DFT results

Task: estimate the r2SCAN+rVV10 result for BaCaInN [Cmcm].
Answer: unit cell volume (Z = 4) 423.4 Å³

Q: What does r2SCAN+rVV10 give for Cu$_{4}$Ga$_{3}$AlTe$_{8}$ [P-4]?
A: The unit cell volume (16 atoms) is 431.8 Å³.

Q: What does PBEsol give for HfTiSi [Fmmm]?
A: The unit cell volume (Z = 8) is 400.6 Å³ and the volume per atom is 16.69 Å³.

Task: estimate the PBE+U result for Li$_{5}$NiOF$_{5}$ [P4/mmm].
Answer: unit cell volume (Z = 1) 103.4 Å³ and volume per atom 8.620 Å³

Q: What does HSE06 give for LaYPdCu [Amm2]?
A: The unit cell volume (Z = 2) is 192.6 Å³.

Q: What does PBEsol give for Cr2TaWN4 [P3]?
A: The unit cell volume is 264.1 Å³ and the number of formula units Z is 3.

Task: estimate the PBE+U result for KBiV$_{2}$O$_{6}$ [P4mm].
Answer: unit cell volume 144.4 Å³ and number of formula units Z 1

Q: What does r2SCAN give for FrCs$_{4}$HBr$_{4}$ [I4/m]?
A: The unit cell volume (20 atoms) is 937.7 Å³.

Q: What does HSE06 give for zinc-blende BP?
A: The unit cell volume (8 atoms) is 92.64 Å³.

Task: estimate the r2SCAN result for InSiAsO6 [P312].
Answer: unit cell volume 89.64 Å³ and number of atoms in the cell 9

Task: estimate the r2SCAN0 result for zircon-type ScAsO$_{4}$.
Answer: unit cell volume (Z = 4) 271.7 Å³ and volume per atom 11.32 Å³

Q: What does HSE06+D3(BJ) give for C18H4Cl4As4S4 [P-1]?
A: The unit cell volume is 531.5 Å³, the number of formula units Z is 1 and the volume per atom is 15.63 Å³.

Task: estimate the r2SCAN result for Zr$_{3}$Co [Cmcm].
Answer: unit cell volume (16 atoms) 319.0 Å³

Q: What does PBEsol give for VPt$_{3}$ [Pm-3m]?
A: The unit cell volume is 57.87 Å³ and the number of atoms in the cell is 4.

Q: What does HSE06 give for PdTe$_{2}$ [Pnnm] (remark: doubtful: it relaxed to a cell whose proportions differ from the given one's by over 8%)?
A: The unit cell volume is 154.9 Å³, the number of atoms in the cell is 6 and the volume per atom is 25.82 Å³.

Task: estimate the r2SCAN result for Fr2PtF5 [P4/mmm].
Answer: unit cell volume 187.4 Å³ and number of formula units Z 1

Task: estimate the r2SCAN result for Mo$_{3}$Pt [Pm-3m].
Answer: unit cell volume 61.70 Å³ and number of formula units Z 1

Q: What does HSE06+D3(BJ) give for C$_{16}$H$_{10}$ZnN$_{4}$O$_{2}$ [P-1]?
A: The unit cell volume is 326.5 Å³, the number of formula units Z is 1 and the volume per atom is 9.895 Å³.

Q: What does r2SCAN give for Na$_{2}$PtH$_{2}$ [Immm]?
A: The unit cell volume is 138.1 Å³ and the number of formula units Z is 2.

Q: What does r2SCAN give for ZnSn$_{2}$O$_{5}$ [Cmcm]?
A: The unit cell volume (Z = 4) is 417.9 Å³ and the volume per atom is 13.06 Å³.

Q: What does r2SCAN+rVV10 give for CdInAlTeSe$_{3}$ [P1]?
A: The unit cell volume (Z = 1) is 199.8 Å³.

Q: What does r2SCAN+rVV10 give for Be$_{2}$PH [Pm]?
A: The unit cell volume (Z = 2) is 87.92 Å³ and the volume per atom is 10.99 Å³.

Q: What does r2SCAN give for ScZr$_{2}$Al$_{2}$ [P4/mbm]?
A: The unit cell volume (10 atoms) is 208.0 Å³.

Q: What does r2SCAN give for Y$_{2}$NiGa [P2$_{1}$/m]?
A: The unit cell volume is 174.9 Å³ and the number of formula units Z is 2.